Simulation summary

Bi$_2$FeY$_6$ [P-62m, No. 189]
functional: DFT (LDA)
formation energy: -0.51 eV/atom

BiSbS$_2$Te [Cm, No. 8]
functional: r2SCAN+D3(BJ)
highest zone-centre vibration of the computed cell: 255.5 cm⁻¹